DFT results

crystal, space group, method, result
MnO5P, Pnma, r2SCAN+U, volume of the conventional unit cell (28 atoms) 308.3 Å³
CdMgSe2, I-42d, r2SCAN, volume of the conventional unit cell 439.6 Å³; number of formula units Z 4; volume per atom 27.47 Å³
Cd4TeS3, Pmn21, HSEsol, volume of the conventional unit cell 427.5 Å³; number of formula units Z 2
Zn3CaS2Se2, R3m, MACE-MPA-0+D3(BJ) (machine-learned potential), "volume of the conventional unit cell (hexagonal axes, Z = 3) 563.0 Å³"
Be2GaAlSbAsTe2, P21, r2SCAN+rVV10, volume of the conventional unit cell (Z = 4) 768.6 Å³; volume per atom 24.02 Å³
HfScP2, R-3m, PET-OMAD-S (machine-learned potential), volume of the conventional unit cell (hexagonal axes) 211.7 Å³; number of atoms in the cell 12; volume per atom 17.64 Å³
In6P3As2Sb, P3m1, r2SCAN, volume of the conventional unit cell 337.9 Å³; number of atoms in the cell 12
WNbTa2O8, Pmmm, PBEsol, volume of the conventional unit cell (12 atoms) 138.2 Å³
ScPd2In4, P4/mmm, r2SCAN, volume of the conventional unit cell (7 atoms) 142.9 Å³
In2SbSe, P4/mmm, r2SCAN+rVV10, volume of the conventional unit cell (4 atoms) 104.3 Å³
Zn2NaKP2, P4mm, mBEEF, volume of the conventional unit cell 129.6 Å³; number of formula units Z 1; volume per atom 21.60 Å³
devitrite (Ca3Na2Si6O16), -, r2SCAN, volume of the conventional unit cell (54 atoms) 716.6 Å³